{"formula": "NbCu", "sg": "Cmcm, no. 63", "xc": "r²SCAN", "width of the energy range where the principal components of Re ε differ in sign [eV]": 0.00, "average interband dielectric loss factor ε″ over the 800–2500 nm band": 52}
{"formula": "La₃CuGeSe₇", "sg": "P6₃, no. 173", "case": "V_Ge center", "xc": "r2SCAN+rVV10 with HSE06 band edges", "zero-phonon energy for hole capture at a centre of charge -1 [eV]": 1.29, "lattice relaxation energy for hole capture by the -1 charge state [eV]": 0.62, "emission peak energy for radiative hole capture in charge state -1 [eV]": 0.67, "free-to-bound emission linewidth at 300 K (hole capture in charge state -1) [eV]": 0.42}